Within DFT (r2SCAN), ScMg3In4 (I4/mmm) is found to have a real relative permittivity (n² − k²) at 633 nm of -16 and an imaginary dielectric function ε2(633 nm) of 33.